Calculated properties

Compound & Space group & Theory & Remark & Magnetic moment [μB per formula unit] \\
\hline
Nb$_2$Y$_5$O$_{12}$ & P$\bar{1}$ & r²SCAN & - & 0.00 \\
FeNiO2 & C2/m & RPBE & - & 0.00 \\
Ga$_2$Ni$_9$Hf & P4/mmm & r²SCAN & - & 1.65 \\
GaZr3N4 & Pm-3m & r2SCAN+rVV10 & - & 0.00 \\
InLi$_2$Ce & Fm$\bar{3}$m & MS-PBEl & another spin order may be lower & 1.01 \\
V$_4$GaS$_8$ & F$\bar{4}$3m & PBE & - & 5.00 \\
Rh$_2$Fe$_5$Mn & Pn$\bar{3}$m & r²SCAN & - & 19.99 \\
Zr$_3$LiO & Pm$\bar{3}$m & r²SCAN & - & 0.00 \\